Simulation summary

- orthorhombic MnSc2NpO8 (#65): r2SCAN+U electric field gradient Vzz at Mn -4.29 ×10²¹ V/m², EFG asymmetry parameter η at the Mn site 0.24, Mn quadrupolar coupling magnitude 34.3 MHz, max. NQR freq. (Mn) 10.2 MHz, electric field gradient Vzz at Sc 2.55 ×10²¹ V/m², EFG asymmetry parameter η at the Sc site 0.71